1. tetragonal Cu6PdLi (P4/nmm, No. 129), (2+2) SL: r2SCAN+SOC electronic DOS in a window of about ±0.4 eV centered on the Fermi energy 0.304 states/eV per atom
2. tetragonal Sc4YLa3Sb4 (I4mm, No. 107), shear strain of +1.8% between the [001] and [100] directions: GGA-PBEsol electronic DOS in a window of about ±0.4 eV centered on the Fermi energy 1.167 states/eV per atom, ΔE vs. the undeformed cell 0.810 meV atom⁻¹, τ 0.519 GPa
3. Zr4InN3 (P63/mmc), neutral In interstitial, 48-atom cell: r2SCAN+SOC electronic DOS in a window of about ±0.4 eV centered on the Fermi energy 0.314 states/eV per atom
4. tetragonal CoRu3Ca2B4 (P-4m2, No. 115), N atom occupying a B lattice site (next to 4 Ru), site fraction 1/16: HSE electronic DOS in a window of about ±0.4 eV centered on the Fermi energy 0.232 states/eV per atom
5. cubic VTi3N4 (Pm-3m, No. 221): GGA-PBEsol electronic DOS in a window of about ±0.4 eV centered on the Fermi energy 0.539 states/eV per atom, spin polarisation near the Fermi level 13.31 %, Voigt–Reuss–Hill shear modulus 202.8 GPa, Young's modulus (Voigt–Reuss–Hill average) 498.8 GPa, max. Γ phonon freq. (computed cell) 578.5 cm-1, largest single-site spin moment (m_max) 0.533 μ_B
6. hexagonal W2VCN2 (P-6m2, No. 187): BLYP electronic DOS in a window of about ±0.4 eV centered on the Fermi energy 0.367 states/eV per atom
7. tetragonal NiTiHf2 (P4/mmm, No. 123), Zr atom occupying a Hf lattice site, site fraction 1/16: r2SCAN+rVV10 (remark: doubtful: the cell isn't fully relaxed) electronic DOS in a window of about ±0.4 eV centered on the Fermi energy 0.819 states/eV per atom
8. trigonal VSi7C8 (P3m1, No. 156): GGA-PBEsol electronic DOS in a window of about ±0.4 eV centered on the Fermi energy 0.131 states/eV per atom, spin polarisation near the Fermi level 2.44 %, largest single-site spin moment (m_max) 0.389 μ_B
9. Mo3VS4Se4 (Imm2): HISS electronic DOS in a window of about ±0.4 eV centered on the Fermi energy 0.200 states/eV per atom
10. NiAs-type AlP (P63/mmc), Bi substituting for Al, 1 in 24: r²SCAN electronic DOS in a window of about ±0.4 eV centered on the Fermi energy 0.142 states/eV per atom
11. orthorhombic PtMo5Nb6 (Immm, No. 71): DFT-LDA electronic DOS in a window of about ±0.4 eV centered on the Fermi energy 0.622 states/eV per atom
12. CoTeO (P4/nmm): LDA+U electronic DOS in a window of about ±0.4 eV centered on the Fermi energy 0.267 states/eV per atom, spin polarisation near the Fermi level 3.65 %, largest single-site spin moment (m_max) 2.564 μ_B
13. tetragonal Pt9Y2Sb (P4/mmm, No. 123), Ti atom occupying an Y lattice site, site fraction 1/4: GGA-PBEsol electronic DOS in a window of about ±0.4 eV centered on the Fermi energy 0.460 states/eV per atom
14. C15 Co2Ta (Fd-3m, No. 227), Sb atom occupying a Co lattice site, site fraction 1/16: DFT-LDA electronic DOS in a window of about ±0.4 eV centered on the Fermi energy 1.439 states/eV per atom, total spin magnetic moment of the cell 0.001 μ_B, largest single-site spin moment (m_max) 0.001 μ_B
15. CaYPd6Au4 (Immm): r²SCAN electronic DOS in a window of about ±0.4 eV centered on the Fermi energy 0.463 states/eV per atom, max. Γ phonon freq. (computed cell) 258.5 cm-1
16. monoclinic Ta3Hf4C7 (C2/m, No. 12): LDA+SOC electronic DOS in a window of about ±0.4 eV centered on the Fermi energy 0.260 states/eV per atom
17. cubic AlCo2Mo (Fm-3m, No. 225), parallel spins: GGA-PBEsol electronic DOS in a window of about ±0.4 eV centered on the Fermi energy 1.096 states/eV per atom, spin polarisation near the Fermi level -7.70 %, largest single-site spin moment (m_max) 1.052 μ_B
18. orthorhombic Ga3Co2Ca (Cmcm, No. 63), Ge atom occupying a Ga lattice site (9-fold site), site fraction 1/12: GGA-PBEsol electronic DOS in a window of about ±0.4 eV centered on the Fermi energy 0.656 states/eV per atom
19. tetragonal PtCu3La2Ge4 (P-4m2, No. 115), neutral Ge on the Cu site (4-fold site), 30-atom host supercell: SG4 electronic DOS in a window of about ±0.4 eV centered on the Fermi energy 0.370 states/eV per atom
20. orthorhombic CuBa2Si3 (Fmmm, No. 69): MS1 electronic DOS in a window of about ±0.4 eV centered on the Fermi energy 0.294 states/eV per atom
21. ScPt6Zn (P4/mmm), Cd substituting for Zn, 1 in 4: v2-sregTM electronic DOS in a window of about ±0.4 eV centered on the Fermi energy 0.704 states/eV per atom
22. trigonal Zn8LaCa3 (P3, No. 143): r2SCAN+SOC electronic DOS in a window of about ±0.4 eV centered on the Fermi energy 0.457 states/eV per atom
23. orthorhombic InSc4S2 (Cmcm, No. 63), neutral S vacancy, 28-atom host supercell: HSE electronic DOS in a window of about ±0.4 eV centered on the Fermi energy 0.505 states/eV per atom
24. tetragonal Ag7MgBa2 (P-4m2, No. 115), Ca atom occupying a Mg lattice site, site fraction 1/4: r2SCAN+SOC electronic DOS in a window of about ±0.4 eV centered on the Fermi energy 0.386 states/eV per atom